First-principles data

[DFT-r2SCAN] MgZn2MoN4 (I-42m, No. 121): mean LO phonon frequency ωLO = 75 meV
[DFT-r2SCAN] TmTaO4 (P2/c, No. 13): mean LO phonon frequency ωLO = 70 meV
[DFT-r2SCAN] ZnMoN2 (P6_3/mmc, No. 194): mean LO phonon frequency ωLO = 31 meV
[r2SCAN+rVV10 and r2SCAN] GeTe (Pnma): mean LO phonon frequency ωLO = 20 meV